First-principles data

Mg8In2Bi (C2/m) / DFT-r2SCAN / average QTAIM atomic volume of Mg 12.8 Å^3 / average QTAIM atomic volume of In 49.2 Å^3 / average QTAIM atomic volume of Bi 54.6 Å^3
AuSbTe2 (R-3m) / r2SCAN+rVV10 / formation enthalpy 0.0 eV atom⁻¹
Ca2MnPd4As3 (P-4m2) / DFT-r2SCAN / net spin moment 0.0 Bohr magnetons per atom
TlPaBr6 (C2/m) / r2SCAN+rVV10 / formation enthalpy -1.4 eV atom⁻¹